First-principles data

| Crystal | Symmetry | Theory | Bulk modulus (K) [GPa] |
|---|---|---|---|
| orthorhombic Ti3NiIr2Zn2Al | Amm2, orthorhombic | r²SCAN | 176 |
| cubic NiIrZnGa | F-43m, cubic | r²SCAN | 200 |
| tetragonal Ba2RhPt3In4 | P-4m2, tetragonal | r²SCAN | 79.5 |
| trigonal ordered Sr0.5Ca0.5AgBi | P3m1, trigonal | r2SCAN+rVV10 | 42.9 |
| orthorhombic Tm2Te3 | Fddd, orthorhombic | r2SCAN+rVV10 | 38.4 |
| monoclinic LiLaP4O12 | C2/c, monoclinic | r²SCAN | 53.7 |